With r2SCAN with HSE06 band edges, we obtain for a V$_\text{Al}$ center in tetragonal Al1 Cu1 Ge1 S4 (I$\bar{4}$) (in the growth that favours it most) a formation energy (E$_{F}$ = E$_{g}$/2) of 2.28 eV.
Calculations on a Fe$_\text{Al}$ center in tetragonal Al2 Bi1 Sb1 (I$\bar{4}$2d) (in the growth that favours it most) with r2SCAN+rVV10 with HSE06 band edges yield a formation energy (E$_{F}$ = E$_{g}$/2) of 2.55 eV.
Calculations on Os vacancy in OsTe2 (Pnnm) (in the growth that favours it most) with r2SCAN with HSE06 band edges (remark: further charges may be stable) yield a formation energy (E$_{F}$ = E$_{g}$/2) of 1.07 eV.
With r2SCAN with HSE06 band edges, we obtain for Ge on As's site in zinc-blende AlAs (F-43m) (in the growth that favours it most) a formation energy (E$_{F}$ = E$_{g}$/2) of 0.61 eV.
Calculations on interstitial O in Ag2Mo2O7 (P-1) (in equilibrium with the phases into which the crystal would decompose) with r2SCAN with HSE06 band edges yield a formation energy (E$_{F}$ = E$_{g}$/2) of 1.86 eV.
With r2SCAN+rVV10 with HSE06 band edges, we obtain for a Zn$_\text{i}$ center in 2H-WS$_{2}$ (in the growth that favours it most) (remark: further charges may be stable) a formation energy (E$_{F}$ = E$_{g}$/2) of 2.56 eV.
Calculations on a V$_\text{Ge}$ center in beta-GeSe$_{2}$ (site 4e at 0.17 0.15 0.28, in the growth that favours it most) with r2SCAN+rVV10 with HSE06 band edges (remark: further charges may be stable) yield a formation energy (E$_{F}$ = E$_{g}$/2) of 0.89 eV.
With r2SCAN with HSE06 band edges, we obtain for a N$_\text{O}$ center in tetragonal Cd3 O5 Si1 (P4/nmm) (site 8i at 0.25 0.56 0.3, in the growth that favours it most) a formation energy (E$_{F}$ = E$_{g}$/2) of 3.45 eV.
Calculations on a Cl$_\text{O}$ center in HP-clinoenstatite MgSiO$_{3}$ (site 8f at 0.12 0.27 0.13, in the growth that favours it most) with r2SCAN with HSE06 band edges (remark: further charges may be stable) yield a formation energy (E$_{F}$ = E$_{g}$/2) of 2.09 eV.
Calculations on La on Na's site in NaLaGa4S8 (Fddd) (in the growth that favours it most) with r2SCAN with HSE06 band edges (remark: further charges may be stable) yield a formation energy (E$_{F}$ = E$_{g}$/2) of -0.31 eV.
Calculations on Ga on Zn's site in ZnGa3ON3 (P1) (site 1a at 0.49 0.5 0.5, in equilibrium with the phases into which the crystal would decompose) with r2SCAN with HSE06 band edges yield a formation energy (E$_{F}$ = E$_{g}$/2) of -0.86 eV.
With r2SCAN with HSE06 band edges, we obtain for a V$_\text{O}$ center in cubic C3 O9 Y2 (I2$_{1}$3) (site 12b at 0.48 0 0.25, in the growth that favours it most) a formation energy (E$_{F}$ = E$_{g}$/2) of 2.29 eV.
With r2SCAN with HSE06 band edges, we obtain for an Al$_\text{Mg}$ center in clinopyroxene MgGeO$_{3}$ (site 4e at 0 0.09 0.25, in the growth that favours it most) (remark: further charges may be stable) a formation energy (E$_{F}$ = E$_{g}$/2) of -0.46 eV.
With r2SCAN+rVV10 with HSE06 band edges, we obtain for a Te$_\text{Si}$ center in tetragonal Ag2 Cd1 Si1 Te4 (I$\bar{4}$2m) (in the growth that favours it most) a formation energy (E$_{F}$ = E$_{g}$/2) of 1.38 eV.
Calculations on a Li$_\text{Sr}$ center in orthorhombic inverse perovskite Sr$_{3}$SiO (site 8d at 0.22 0.03 0.72, in the growth that favours it most) with r2SCAN+rVV10 with HSE06 band edges yield a formation energy (E$_{F}$ = E$_{g}$/2) of 0.67 eV.
Calculations on a Se$_\text{Br}$ center in tetragonal Br1 N1 Th1 (P4/nmm) (in the growth that favours it most) with r2SCAN+rVV10 with HSE06 band edges (remark: further charges may be stable) yield a formation energy (E$_{F}$ = E$_{g}$/2) of 0.27 eV.
With r2SCAN with HSE06 band edges, we obtain for an Al$_\text{Be}$ center in monoclinic As1 Be2 Ge2 P3 (C2) (in the growth that favours it most) a formation energy (E$_{F}$ = E$_{g}$/2) of 0.56 eV.
With r2SCAN with HSE06 band edges, we obtain for Se on As's site in Ta4Co5As5 (I-4) (site 2c at 0 0.5 0.25, in the growth that favours it most) a formation energy (E$_{F}$ = E$_{g}$/2) of 0.43 eV.
With r2SCAN with HSE06 band edges, we obtain for a Cl$_\text{O}$ center in hexagonal B1 Ba1 F2 Ga1 O3 (P6$_{3}$/m) (in the growth that favours it most) a formation energy (E$_{F}$ = E$_{g}$/2) of 2.61 eV.
With r2SCAN with HSE06 band edges, we obtain for a Mg$_\text{Cu}$ center in wurtzite-stannite Cu$_{2}$CdSiSe$_{4}$ (in the growth that favours it most) (remark: further charges may be stable) a formation energy (E$_{F}$ = E$_{g}$/2) of 0.70 eV.
Calculations on an O$_\text{S}$ center in orthorhombic Ba1 Ge4 Rh2 S6 (Pbca) (site 8c at 0.01 0.11 0.96, in the growth that favours it most) with r2SCAN with HSE06 band edges yield a formation energy (E$_{F}$ = E$_{g}$/2) of 0.81 eV.
With r2SCAN with HSE06 band edges, we obtain for a N$_\text{O}$ center in rhombohedral B2 Ba1 O6 Zr1 (R$\bar{3}$) (in the growth that favours it most) a formation energy (E$_{F}$ = E$_{g}$/2) of 2.01 eV.
Calculations on an I$_\text{S}$ center in 2H-MoS$_{2}$ (in the growth that favours it most) with r2SCAN+rVV10 with HSE06 band edges yield a formation energy (E$_{F}$ = E$_{g}$/2) of 1.86 eV.
Calculations on a F$_\text{Te}$ center in tetragonal Ag1 In1 Te4 Zn2 (I$\bar{4}$2m) (in the growth that favours it most) with r2SCAN+rVV10 with HSE06 band edges yield a formation energy (E$_{F}$ = E$_{g}$/2) of 1.73 eV.
With r2SCAN with HSE06 band edges, we obtain for a C$_\text{As}$ center in tetragonal ordered AlAs$_{0.5}$P$_{0.5}$ (P$\bar{4}$m2) (in the growth that favours it most) a formation energy (E$_{F}$ = E$_{g}$/2) of 1.26 eV.
Calculations on Eu on Li's site in Li2MgBr4 (Cmmm) (in the growth that favours it most) with r2SCAN with HSE06 band edges yield a formation energy (E$_{F}$ = E$_{g}$/2) of -0.10 eV.
Calculations on a V$_\text{Mg}$ center in tetragonal Ca2 Ge1 Mg2 Si1 (P4mm) (in the growth that favours it most) with r2SCAN with HSE06 band edges yield a formation energy (E$_{F}$ = E$_{g}$/2) of 1.32 eV.
With r2SCAN with HSE06 band edges, we obtain for a H$_\text{i}$ center in triclinic In4 O12 Sn3 (P1) (in the growth that favours it most) a formation energy (E$_{F}$ = E$_{g}$/2) of -0.67 eV.
With r2SCAN with HSE06 band edges, we obtain for an Al$_\text{Zr}$ center in ordered Hf$_{0.5}$Zr$_{0.5}$O$_{2}$ (P$\bar{4}$m2) (in the growth that favours it most) a formation energy (E$_{F}$ = E$_{g}$/2) of 0.39 eV.
Calculations on an O$_\text{N}$ center in orthorhombic N8 Si6 Sr1 (Imm2) (site 4c at 0.21 0 0.56, in the growth that favours it most) with r2SCAN with HSE06 band edges yield a formation energy (E$_{F}$ = E$_{g}$/2) of -0.05 eV.
With r2SCAN+rVV10 with HSE06 band edges, we obtain for an O$_\text{Sb}$ center in monoclinic Cd2 P3 Sb1 Sn2 (C2) (in the growth that favours it most) a formation energy (E$_{F}$ = E$_{g}$/2) of 1.84 eV.
With r2SCAN with HSE06 band edges, we obtain for Sb on Si's site in hexagonal diamond Si (P63/mmc) (in the growth that favours it most) a formation energy (E$_{F}$ = E$_{g}$/2) of 0.90 eV.